Crystal & Case & Method & E_form [eV] \\
\hline
wolframite-type GaTaO4 & V_Ga^×, Ga-rich conditions & r²SCAN & 9.67 \\